crystal  space group  functional  result
MgRhSn3  C2/m  DFT-r2SCAN  cell volume V (20 atoms) 459.2 Å³
Ni4AuSn  No. 12  DFT-PBEsol  cell volume V 154.8 Å³; number of formula units Z 2; volume per atom 12.90 Å³
TlNbSe2  P-6m2  DFT-r2SCAN  cell volume V 92.44 Å³; number of atoms in the cell 4; volume per atom 23.11 Å³
rock-salt TiC  No. 225  PW91  cell volume V 81.84 Å³; number of formula units Z 4
Ag6GaSb  No. 25  PET-OMAD-S (machine-learned potential)  cell volume V 140.2 Å³; number of formula units Z 1; volume per atom 17.52 Å³
AlSb  -  DFT (LDA)  cell volume V 227.3 Å³; number of formula units Z 4
Co2RuAl2  No. 12  DFT-PBEsol  cell volume V 124.9 Å³; number of formula units Z 2; volume per atom 12.49 Å³
SnSi7C8  No. 156  DFT-PBE  cell volume V 179.0 Å³; number of formula units Z 1; volume per atom 11.19 Å³
HfSb2  No. 140  DFT-r2SCAN  cell volume V 286.6 Å³; number of atoms in the cell 12
HfZrO4  No. 4  DFT-r2SCAN  cell volume V 135.1 Å³; number of atoms in the cell 12
BiFeO3  P4mm  rev-vdW-DF2  cell volume V 65.53 Å³; number of formula units Z 1
Ni2ZrSb  No. 194  DFT-r2SCAN  cell volume V 126.4 Å³; number of atoms in the cell 8